Simulation summary

* Pd4Au3Al (I4/mmm): r2SCAN spin polarization P of the electric current (P < 0 for minority spin) 0.00 %, minimum plasma frequency over all directions 4.36 eV, ωp (maximum over directions) 4.52 eV, product of bulk resistivity and electron mean free path 21.8 10⁻¹⁶ Ω m², best-axis resistivity scaling figure of merit ρ0 × λ 21.7 10⁻¹⁶ Ω m², resistivity–mean free path product along the least favorable axis 22.0 10⁻¹⁶ Ω m²
* Sb2O3F3 (R32): r²SCAN+rVV10 spin polarization P of the electric current (P < 0 for minority spin) 0.00 %, root-mean-square Fermi speed ⟨v_F²⟩^(1/2) 3.60 10⁵ m/s, minimum plasma frequency over all directions 2.24 eV, product of bulk resistivity and electron mean free path 33.7 10⁻¹⁶ Ω m², best-axis resistivity scaling figure of merit ρ0 × λ 29.5 10⁻¹⁶ Ω m², resistivity–mean free path product along the least favorable axis 36.2 10⁻¹⁶ Ω m²
* La2Rh2Zn (C2/c): r2SCAN spin polarization P of the electric current (P < 0 for minority spin) 0.00 %, minimum plasma frequency over all directions 2.48 eV, ωp (maximum over directions) 2.70 eV, product of bulk resistivity and electron mean free path 25.2 10⁻¹⁶ Ω m², best-axis resistivity scaling figure of merit ρ0 × λ 24.1 10⁻¹⁶ Ω m², resistivity–mean free path product along the least favorable axis 27.1 10⁻¹⁶ Ω m²